Simulation summary

| Formula | Space group | System | Method | Remark | Result |
|---|---|---|---|---|---|
| Pd4In3Ga4 | Immm, no. 71 | - | r2SCAN meta-GGA | - | reflectance (450 nm) 62 %; reflectance (550 nm) 61 %; reflectance (633 nm) 65 %; reflectance (650 nm) 67 % |
| InZr3Te6 | P2_1/m, no. 11 | - | r2SCAN+rVV10 | - | field gradient Vzz (In) -6.74 ×10²¹ V/m²; field gradient's asymmetry (In) 0.31; quadrupole coupling size (In) 126 MHz; highest NQR line (In) 20.8 MHz |
| Sc2ZrCu3 | Cmmm, no. 65 | - | r2SCAN meta-GGA | - | mean Bader basin volume (Sc) 11.6 Å³; mean Bader basin volume (Zr) 15.9 Å³; mean Bader basin volume (Cu) 21.2 Å³ |
| Si2(CN2)N2 | Aea2, no. 41 | substitutional B impurity at the C site, in equilibrium with the phases into which the crystal would decompose | r2SCAN with HSE06 band edges | further charges may be stable | formation energy with Fermi level in mid gap 1.88 eV |
| YMg3Rh | P2_1/m, no. 11 | - | r2SCAN meta-GGA | - | plasma frequency 3.74 eV; rms Fermi velocity 5.27 ×10⁵ m/s; resistivity times mean free path 19.7 ×10⁻¹⁶ Ω m²; lowest plasma frequency 3.46 eV; highest plasma frequency 3.98 eV; resistivity times mean free path along best axis 18.1 ×10⁻¹⁶ Ω m² |
| BaZn2Al5 | Immm, no. 71 | - | r2SCAN meta-GGA | - | calculated band gap 0.00 eV |
| orthorhombic TiSi(210)/tetragonal HgI2(001) stack | - | - | r2SCAN+rVV10 with HSE06 band edges | this method failed a lab check: a barrier's change between two metals on one substrate | electron barrier 0.49 eV; hole barrier 1.28 eV |
| W2SnS3Se3 | Cm | -0.8% biaxial strain in the (001) plane | r2SCAN50 | - | calculated smallest direct gap 2.794 eV |
| glassy Hf33.33O66.67 | - | substitutional Se impurity at the O site, mean over sites | HSE06 hybrid DFT | this method failed its lab check; a learned potential made the glass | transition level above valence band (+2/0) 2.49 eV; transition level below conduction band (+2/0) 3.12 eV |
| La3RuTe | C2/m, no. 12 | - | GGA-PBEsol | - | bulk modulus 51 GPa |
| LiMn2GaGe2 | P4mm, no. 99 | - | r2SCAN meta-GGA | - | volume 16.2 Å³ per atom |
| Co2Pd2Ni3 | Cm | - | r2SCAN+rVV10 | - | density of states within about 0.2 eV of the Fermi level 0.865 states/eV per atom; spin polarisation near the Fermi level -69.33 %; largest spin moment on one atom 2.141 μB |